compound, space group, case, functional, remark, result
triclinic C12H12N2Te2, "P-1, triclinic", "+3% uniaxial strain along [001], other dimensions held", PET-OMAD-S+D3(BJ) (machine-learned potential), -, "energy relative to the unstrained cell 0.583 meV/atom; uniaxial stress, positive in tension 0.566 GPa"
tetragonal SnBe2SiAs4, "I-4, tetragonal", +1.6% biaxial strain in the (110) plane, r²SCAN, -, "energy relative to the unstrained cell 5.590 meV/atom; mean in-plane stress, positive in tension 2.651 GPa"
tetragonal Ba4Se3Te, "I4/mmm, tetragonal", +0.5% uniaxial strain along [110], PET-MAD-S 1.6+D3(BJ) (machine-learned potential), -, "energy relative to the unstrained cell 0.179 meV/atom; uniaxial stress, positive in tension 0.273 GPa"
delafossite YCuO2, R-3m, +4.5% shear strain between [11-20] and [1-100], PET-OMat-S+D3(BJ) (machine-learned potential), -, energy relative to the unstrained cell 6.565 meV/atom; shear stress 2.908 GPa
TiSi2-type titanium digermanide, -, +2% biaxial strain in the (100) plane, PET-OMat-S (machine-learned potential), -, "energy relative to the unstrained cell 10.36 meV/atom; mean in-plane stress, positive in tension 4.947 GPa"
tetragonal PtRu2Nb, "P4/mmm, tetragonal", +1.12% shear strain between [100] and [001], PET-OMat-S (machine-learned potential), -, energy relative to the unstrained cell 1.176 meV/atom; shear stress 2.212 GPa
LaNiCuSi2, P4/nmm, "+1.5% biaxial strain in the (001) plane, other dimensions held", SevenNet-0 (machine-learned potential), -, "energy relative to the unstrained cell 5.319 meV/atom; mean in-plane stress, positive in tension 3.297 GPa"
C13H10N4Te5, C2, +1.5% biaxial strain in the (010) plane, PET-OMAD-S+D3(BJ) (machine-learned potential), doubtful: it relaxed to a cell whose proportions differ from the given one's by over 8%, "energy relative to the unstrained cell 0.560 meV/atom; mean in-plane stress, positive in tension 0.362 GPa"